With DFT-r2SCAN, we obtain for PdGa2 in Fm-3m a mass per unit volume of 7.87 g cm⁻³, a decomposition energy (negative if stable) of 20 meV per atom, a cohesive energy per atom of 3.70 eV atom⁻¹ and an electronic density of states at the Fermi level N(E$_F$) of 0.35 per eV per atom. Calculations on non-crystalline Fe–Ta–B (59 at.% Fe, 6 at.% Ta and 35 at.% B) with DFT-r2SCAN (remark: a learned potential made the glass) yield a mass density ρ$_m$ of 8.037 g cm⁻³ and an energy of formation ΔE$_f$ of -0.058 eV atom⁻¹. With DFT-r2SCAN, we obtain for GeN$_2$Sr in I$\bar{4}$2d, tetragonal a mass per unit volume of 5.45 g cm⁻³, a decomposition energy (negative if stable) of 23 meV per atom and a cohesive energy per atom of 4.52 eV atom⁻¹. With DFT-r2SCAN, we obtain for calcium telluride in F$\bar{4}$3m, cubic (at 1.5 gigapascals) a mass per unit volume of 3.301 g cm⁻³, an average nearest-neighbor distance ⟨d$_{NN}$⟩ of 3.014 Å and a shortest interatomic distance involving Ca of 3.014 Å. Measurements on CaTe (B1, Fm-3m) at ambient pressure find a density of 4.33 g/cm³. With r2SCAN+D3(BJ), we obtain for SnS2 in P-6m2 a mass per unit volume of 3.964 g cm⁻³, an average nearest-neighbor distance ⟨d$_{NN}$⟩ of 2.608 Å, a unit-cell edge length a of 3.566 Å, a cell length c of 6.956 Å and a ⟨d⟩ from the Sn site to its 6 NNs of 2.608 Å. In experiments on SnS2 (P-3m1), the density is 4.5 g/cm³ (288 to 298 K). With DFT-PBEsol, we obtain for InScO3 in P63/mmc a mass per unit volume of 5.398 g cm⁻³, an average nearest-neighbor distance ⟨d$_{NN}$⟩ of 2.082 Å, a unit-cell edge length a of 3.431 Å, a cell length c of 12.54 Å and a ⟨d⟩ from the Sc site to its 5 NNs of 2.032 Å. Calculations on C22H42Cl4N4Pd in C2/m with r2SCAN+rVV10 yield a mass per unit volume of 1.52 g cm⁻³. Calculations on Co$_6$P$_2$Si in I4/mmm, tetragonal with r2SCAN+rVV10 yield a mass per unit volume of 7.27 g cm⁻³, a cohesive energy per atom of 4.97 eV atom⁻¹ and an electronic density of states at the Fermi level N(E$_F$) of 0.608 per eV per atom.